Simulation summary

Compound	Space group	Theory	Result
monoclinic Rb2ThMo3O12	No. 15	DFT-r2SCAN	minimum molybdenum–oxygen bond distance d_min 1.71 Å; minimum thorium–oxygen bond distance d_min 2.33 Å; minimum rubidium–oxygen bond distance d_min 2.85 Å
tetragonal CoPd2Pt9	No. 123	DFT-r2SCAN	minimum cobalt–platinum bond distance d_min 2.72 Å; distance between nearest platinum atoms 2.72 Å; minimum palladium–platinum bond distance d_min 2.76 Å
rhombohedral Ti4Ni3	No. 148	DFT-r2SCAN	minimum titanium–nickel bond distance d_min 2.47 Å; distance between nearest titanium atoms 2.58 Å
tetragonal Sr2Ca2As2O	No. 139	r²SCAN+rVV10	minimum calcium–oxygen bond distance d_min 2.30 Å; minimum strontium–oxygen bond distance d_min 2.73 Å; minimum calcium–arsenic bond distance d_min 3.13 Å
AlO(OH)	Pmn21	DFT-r2SCAN	minimum oxygen–hydrogen bond distance d_min 1.02 Å; minimum aluminum–oxygen bond distance d_min 1.86 Å
monoclinic C14H20Br3IN2	No. 15	r²SCAN+rVV10	minimum hydrogen–nitrogen bond distance d_min 1.04 Å; minimum carbon–hydrogen bond distance d_min 1.08 Å; minimum carbon–nitrogen bond distance d_min 1.35 Å; minimum hydrogen–bromine bond distance d_min 2.26 Å; minimum iodine–bromine bond distance d_min 2.72 Å
tetragonal CaMgZn2Al	No. 119	DFT-r2SCAN	distance between nearest zinc atoms 2.46 Å; minimum magnesium–zinc bond distance d_min 2.67 Å; minimum zinc–aluminum bond distance d_min 2.67 Å; minimum calcium–zinc bond distance d_min 3.25 Å
monoclinic BiP	No. 12	r²SCAN+rVV10	distance between nearest phosphorus atoms 2.21 Å; minimum bismuth–phosphorus bond distance d_min 2.70 Å
orthorhombic Ta5Nb6Au	No. 71	DFT-r2SCAN	minimum tantalum–niobium bond distance d_min 2.78 Å; minimum niobium–gold bond distance d_min 2.87 Å
triclinic C15H14N3O2Pd	No. 2	r²SCAN+rVV10	minimum hydrogen–carbon bond distance d_min 1.08 Å; minimum carbon–oxygen bond distance d_min 1.23 Å; distance between nearest nitrogen atoms 1.28 Å; distance between nearest carbon atoms 1.38 Å; minimum nitrogen–palladium bond distance d_min 2.03 Å
Cs2Ac2NpSe6	C2/m	r²SCAN+rVV10	minimum neptunium–selenium bond distance d_min 2.85 Å; minimum actinium–selenium bond distance d_min 3.10 Å; minimum cesium–selenium bond distance d_min 3.63 Å
tetragonal Ca2Pt4CuSi3	No. 115	DFT-r2SCAN	minimum platinum–silicon bond distance d_min 2.34 Å; minimum platinum–copper bond distance d_min 2.48 Å; minimum calcium–platinum bond distance d_min 3.14 Å
Pb2SnO4	P42/mbc	DFT-r2SCAN	minimum tin–oxygen bond distance d_min 2.05 Å; minimum lead–oxygen bond distance d_min 2.21 Å
monoclinic PuBO3	No. 11	r²SCAN+U	minimum boron–oxygen bond distance d_min 1.37 Å; minimum plutonium–oxygen bond distance d_min 2.35 Å
MoPd2Au	R-3m	DFT-r2SCAN	minimum molybdenum–palladium bond distance d_min 2.73 Å; distance between nearest gold atoms 2.80 Å
tetragonal Ca5AgGa4	No. 123	DFT-r2SCAN	minimum calcium–gallium bond distance d_min 3.14 Å; minimum calcium–silver bond distance d_min 3.20 Å